## NbNi₈ in I4/mmm
r2SCAN meta-GGA results
plasma frequency: 4.07 eV
rms Fermi velocity: 2.48 ×10⁵ m/s
resistivity times mean free path: 9.22 ×10⁻¹⁶ Ω m²
lowest plasma frequency: 3.97 eV
highest plasma frequency: 4.26 eV
resistivity times mean free path along best axis: 8.54 ×10⁻¹⁶ Ω m²

## Y₂MoC₂ in P4₂/mnm
r2SCAN meta-GGA results
plasma frequency: 2.12 eV
rms Fermi velocity: 2.66 ×10⁵ m/s
resistivity times mean free path: 30.8 ×10⁻¹⁶ Ω m²
lowest plasma frequency: 1.93 eV
highest plasma frequency: 2.21 eV
resistivity times mean free path along best axis: 29.6 ×10⁻¹⁶ Ω m²

## La₂Pd₆SnB in R3̄m
r2SCAN meta-GGA results
plasma frequency: 2.85 eV
rms Fermi velocity: 2.92 ×10⁵ m/s
resistivity times mean free path: 20.0 ×10⁻¹⁶ Ω m²
lowest plasma frequency: 2.29 eV
highest plasma frequency: 3.73 eV
resistivity times mean free path along best axis: 11.8 ×10⁻¹⁶ Ω m²

## CaY₅Pd₆ in Immm
r2SCAN meta-GGA results
plasma frequency: 5.25 eV
rms Fermi velocity: 6.52 ×10⁵ m/s
resistivity times mean free path: 12.1 ×10⁻¹⁶ Ω m²
lowest plasma frequency: 4.90 eV
highest plasma frequency: 5.69 eV
resistivity times mean free path along best axis: 10.5 ×10⁻¹⁶ Ω m²

## Pd₆AgAs in C2/m
r2SCAN meta-GGA results
plasma frequency: 4.49 eV
rms Fermi velocity: 4.74 ×10⁵ m/s
resistivity times mean free path: 12.8 ×10⁻¹⁶ Ω m²
lowest plasma frequency: 4.23 eV
highest plasma frequency: 4.64 eV
resistivity times mean free path along best axis: 11.2 ×10⁻¹⁶ Ω m²

## MnFeZn₆ in P4/mmm
r2SCAN meta-GGA results
plasma frequency: 6.80 eV
rms Fermi velocity: 8.26 ×10⁵ m/s
resistivity times mean free path: 10.7 ×10⁻¹⁶ Ω m²
lowest plasma frequency: 6.72 eV
highest plasma frequency: 6.96 eV
resistivity times mean free path along best axis: 9.75 ×10⁻¹⁶ Ω m²

## ScRh₆P₄ in P6̄
r2SCAN meta-GGA results
plasma frequency: 2.01 eV
rms Fermi velocity: 2.40 ×10⁵ m/s
resistivity times mean free path: 32.4 ×10⁻¹⁶ Ω m²
lowest plasma frequency: 1.38 eV
highest plasma frequency: 2.88 eV
resistivity times mean free path along best axis: 16.7 ×10⁻¹⁶ Ω m²

## BaInSn₄ in F4̄3m
r2SCAN meta-GGA results
plasma frequency: 3.55 eV
rms Fermi velocity: 5.52 ×10⁵ m/s
resistivity times mean free path: 24.8 ×10⁻¹⁶ Ω m²